DFT results

We ran r2SCAN+rVV10 on ScDyCaSe4 (space group No. 10) and found that its volume of the conventional unit cell is 188.2 Å³ and its number of atoms in the cell is 7.
When Cd5Se2Te3 (space group No. 119) is calculated with CHGNet 0.3.0 (machine-learned potential), the conventional cell volume is 673.4 Å³ and the number of formula units Z is 2.
When Hg3MgS2SeTe (space group No. 8) is calculated with hybrid DFT (HSE06), the unit cell volume is 452.1 Å³ and the number of formula units Z is 2.
We ran r2SCAN+D3(BJ) on KHCl2 (space group No. 140) and found that its volume of the unit cell is 363.6 Å³ and its number of formula units Z is 4.
When Sn2NiZr6 (space group No. 189) is calculated with DFT-PBEsol, the unit cell volume (Z = 1) is 187.6 Å³ and the volume per atom is 20.84 Å³.
We ran DFT (r2SCAN) on FrOsF6 (space group R-3) and found that its unit-cell volume (hexagonal axes, 24 atoms) is 449.4 Å³.
We ran DFT (r2SCAN) on LiPd2F6 (space group P42nm) and found that its unit cell volume is 227.3 Å³ and its number of formula units Z is 2.
When Al2SbBi (space group No. 115) is calculated with DFT-PBEsol, the volume of the conventional unit cell (Z = 1) is 122.4 Å³ and the volume per atom is 30.60 Å³.
When KBO2 (space group No. 167) is calculated with revTPSS, the volume of the conventional unit cell (hexagonal axes) is 1058 Å³ and the number of atoms in the cell is 72.
When PbZnMg10 (space group No. 189) is calculated with DFT-PBEsol, the unit cell volume (Z = 1) is 264.8 Å³.
When In2CuAgSeSTe2 (space group No. 1) is calculated with DFT (r2SCAN), the unit cell volume is 225.1 Å³ and the number of formula units Z is 1.
We ran PBE+D3 on CsDyCdSe3 (space group Cmcm) and found that its unit cell volume is 738.7 Å³ and its number of formula units Z is 4.
When BF6P (space group No. 4) is calculated with r2SCAN+rVV10, the conventional cell volume (16 atoms) is 235.2 Å³.
When PtNiF6 (space group No. 148) is calculated with DFT-PBEsol, the unit-cell volume (hexagonal axes) is 286.0 Å³ and the number of formula units Z is 3.
We ran DFT-PBEsol on Al3CrLa2 (space group No. 194) and found that its conventional cell volume is 255.2 Å³, its number of atoms in the cell is 12 and its volume per atom is 21.27 Å³.
When SbGa2NAs2 (space group Imm2) is calculated with GAM, the unit cell volume (12 atoms) is 270.1 Å³.
When BiCdCaK2Sb (space group No. 24) is calculated with hybrid DFT (HSE06), the unit-cell volume is 862.2 Å³ and the number of atoms in the cell is 24.
When AlTi4Si2N8 (space group R3m) is calculated with DFT-PBEsol, the conventional cell volume (hexagonal axes) is 444.1 Å³ and the number of atoms in the cell is 45.
When ZnAu2GeTe4 (space group No. 121) is calculated with DFT-PBEsol, the unit cell volume (Z = 2) is 472.0 Å³.
When PoO2 (space group No. 61) is calculated with DFT (r2SCAN), the unit cell volume is 362.6 Å³, the number of formula units Z is 8 and the volume per atom is 15.11 Å³.
We ran DFT (LDA) on Pb2Si4C3Ge3 (space group No. 156) and found that its cell volume is 207.8 Å³, its number of atoms in the cell is 12 and its volume per atom is 17.32 Å³.
We ran SevenNet-0 (machine-learned potential) on CdPb2SeS2 (space group No. 15) and found that its conventional cell volume (Z = 4) is 624.2 Å³.
We ran PET-MAD-S 1.6 (machine-learned potential) on AgRu3S3 (space group No. 176) and found that its cell volume V (14 atoms) is 231.6 Å³.
We ran r2SCAN+rVV10 on KTl2TaS4 (space group I-42m) and found that its cell volume V is 448.5 Å³ and its number of formula units Z is 2.